First-principles data

PBEsol run on ordered In0.25Al0.75Sb0.25As0.75 (P3m1) finished: formation energy from the elements = -0.3 eV/atom
r2SCAN+U run on BaCr(PO4)2 (C2/m) finished: b-axis hole mass m_h,b = 2.2 m0, hole effective mass along the c axis = 2.7 m0, effective hole mass m_h along the reciprocal axis a* = 23 m0
r2SCAN run on Rb2IrF6 (P-3m1) finished: mean vibrational wavenumber of the Rb sublattice = 80 cm-1, mean vibrational wavenumber of the Ir sublattice = 183 cm-1, mean vibrational wavenumber of the F sublattice = 279 cm-1
r2SCAN run on Ta3Ir (Pm-3n) (remark: metallic, and in good metals electrons carry most of the heat) finished: κ_e (Wiedemann–Franz, 300 K) = 42 W/(m·K), Pugh's ratio B/G = 1.91, longitudinal sound velocity = 4.96 km/s, transverse sound velocity = 2.75 km/s, average sound velocity = 3.07 km/s, Debye characteristic temperature = 355 K, minimum lattice thermal conductivity κ_min = 0.88 W/(m·K)
r2SCAN+U and HSE06 run on CaLaFeMoO6 (Pc) finished: maximum e_33 over all directions = 0.30 C/m2, maximum longitudinal piezoelectric strain constant = 2.8 pC/N, max. shear d coefficient = 4.4 pC/N, magnitude of the hydrostatic piezoelectric strain constant = 0.4 pC/N, longitudinal g_max = 11.3 mV m/N, highest electromechanical coupling constant K² (thickness mode) = 0.1 %
r2SCAN+rVV10 run on sulvanite Cu3NbTe4 (P-43m) finished: atomic volume = 26 Å³ per atom
HSE06 run on A15 vanadium-gallium, +5.4% shear strain between [110] and [001] (remark: doubtful: the cells may differ in a second way, such as a distortion that only some of them made, so their differences needn't come from the stated change) finished: min. optical phonon freq. at Γ (imag. as negative) = -29.93 cm-1
r2SCAN run on O45.45Hf18.18Si18.18N18.18 glass, electrons trapped by the film itself, mean over sites (remark: the same calculation in HSE06 failed its lab check in oxides; a learned potential made the glass) finished: ε(1-/0) − E_v = 3.12 eV, ε(2-/1-) − E_v = 3.56 eV, ε(2-/0) − E_v = 3.34 eV